## Ba₂Pd₆ZnSn (space group No. 12)
r²SCAN results
Ba 5d contribution to N(EF) in states per eV per Ba atom: 0.18
Pd 4d contribution to N(EF) in states per eV per Pd atom: 0.14
Zn 3d contribution to N(EF) in states per eV per Zn atom: 0.007
Sn 5s contribution to N(EF) in states per eV per Sn atom: 0.034
Sn 5p contribution to N(EF) in states per eV per Sn atom: 0.59

## Ni₅Cu₂Zn₄ (space group No. 2)
r²SCAN results
Ni 3d contribution to N(EF) in states per eV per Ni atom: 0.84
Cu 3d contribution to N(EF) in states per eV per Cu atom: 0.13
Zn 3d contribution to N(EF) in states per eV per Zn atom: 0.012

## Th7Co3 (space group P63mc)
r²SCAN results
Th 6d contribution to N(EF) in states per eV per Th atom: 0.86
Th 5f contribution to N(EF) in states per eV per Th atom: 0.32
Co 3d contribution to N(EF) in states per eV per Co atom: 0.57

## La₂Rh₄Sb₃ (space group No. 64)
r²SCAN results
La 5d contribution to N(EF) in states per eV per La atom: 0.51
La 4f contribution to N(EF) in states per eV per La atom: 0.073
Rh 4d contribution to N(EF) in states per eV per Rh atom: 0.68
Sb 5s contribution to N(EF) in states per eV per Sb atom: 0.059
Sb 5p contribution to N(EF) in states per eV per Sb atom: 0.36

## Ca₃Rh₉Sn₃Si₂ (space group No. 189)
r²SCAN results
Ca 3d contribution to N(EF) in states per eV per Ca atom: 0.12
Rh 4d contribution to N(EF) in states per eV per Rh atom: 0.46
Sn 5s contribution to N(EF) in states per eV per Sn atom: 0.015
Sn 5p contribution to N(EF) in states per eV per Sn atom: 0.24
Si 3p contribution to N(EF) in states per eV per Si atom: 0.12

## BaPd₄P₂ (space group No. 65)
r²SCAN results
Ba 5d contribution to N(EF) in states per eV per Ba atom: 0.36
Pd 4d contribution to N(EF) in states per eV per Pd atom: 0.51
P 3p contribution to N(EF) in states per eV per P atom: 0.72

## La₆CoIn₂Ga (space group No. 148)
r²SCAN results
La 5d contribution to N(EF) in states per eV per La atom: 0.72
La 4f contribution to N(EF) in states per eV per La atom: 0.092
Co 3d contribution to N(EF) in states per eV per Co atom: 0.57
In 5s contribution to N(EF) in states per eV per In atom: 0.035
In 5p contribution to N(EF) in states per eV per In atom: 0.28
Ga 4s contribution to N(EF) in states per eV per Ga atom: 0.028

## CaPd₇Au₄ (space group No. 2)
r²SCAN results
Ca 3d contribution to N(EF) in states per eV per Ca atom: 0.062
Pd 4d contribution to N(EF) in states per eV per Pd atom: 0.42
Au 5d contribution to N(EF) in states per eV per Au atom: 0.095